Simulation summary

With r2SCAN+rVV10, we obtain for Fd-3m YPt2(100) deposited on I-42d SiO2(001) a shortest interatomic distance across the interface of 2.19 Å and an interface dipole of -2.70 eV.
With r2SCAN+rVV10, we obtain for Cmcm YSi(001) on Fd-3m MgAl2O4(110) a shortest interatomic distance across the interface of 2.16 Å and an interface dipole of 0.09 eV.
With r2SCAN+rVV10, we obtain for P21/c Pd7Se2(100) on R-3m CsICl2(01-12) a shortest interatomic distance across the interface of 2.41 Å and an interface dipole of -1.37 eV.
Calculations on Fm-3m Co(110) deposited on Pnma SrV2O6(001) with r2SCAN+rVV10 yield a shortest interatomic distance across the interface of 1.87 Å and an interface dipole of -0.04 eV.
With r2SCAN+rVV10, we obtain for P6/mmm YbSi2(10-11) deposited on Pnma Bi2S3(100) a shortest interatomic distance across the interface of 2.84 Å and an interface dipole of -0.0236 eV.
With r2SCAN+rVV10, we obtain for Fm-3m ScSb(100) deposited on Pnnm RuSb2(101) a shortest interatomic distance across the interface of 2.84 Å and an interface dipole of -0.22 eV.
With r2SCAN+rVV10, we obtain for Fm-3m Pt(100) on Fd-3m MgAl2O4(100), fit 4 a shortest interatomic distance across the interface of 2.01 Å.
Calculations on Pm-3m SrTl(110) deposited on F-43m AlP(110) with r2SCAN+rVV10 yield a shortest interatomic distance across the interface of 3.07 Å and an interface dipole of -1.48 eV.
With r2SCAN+rVV10, we obtain for Pm-3m LaPd3(110) deposited on P-62m SrP(10-10) a shortest interatomic distance across the interface of 2.30 Å and an interface dipole of 1.46 eV.
Calculations on Fm-3m Ca(100) deposited on P4/nmm ThOS(001) with r2SCAN+rVV10 yield a shortest interatomic distance across the interface of 2.93 Å and an interface dipole of -1.65 eV.
With r2SCAN+rVV10, we obtain for P63/m Ti3Se4(10-10) on Fm-3m TiN(100) a shortest interatomic distance across the interface of 1.99 Å.
Calculations on C2/m CuAl(001) deposited on Fm-3m K2Te(111) with r2SCAN+rVV10 yield a shortest interatomic distance across the interface of 2.63 Å and an interface dipole of 2.84 eV.
Calculations on Fm-3m Pt(110) deposited on P63/m Si3N4(10-10), fit 2 with r2SCAN+rVV10 yield a shortest interatomic distance across the interface of 2.03 Å and an interface dipole of -1.34 eV.
With r2SCAN+rVV10, we obtain for Fd-3m CoAl2O4(111) on Cmc21 Si2N2O(100) a shortest interatomic distance across the interface of 1.58 Å.
With r2SCAN+rVV10, we obtain for C2/c Bi2Se3O10(11-1) deposited on R3c LiTaO3(11-20) a shortest interatomic distance across the interface of 2.04 Å.
Calculations on P4/mmm MnAl(201) deposited on F-43m GaN(110) with r2SCAN+rVV10 yield a shortest interatomic distance across the interface of 1.92 Å and an interface dipole of -0.428 eV.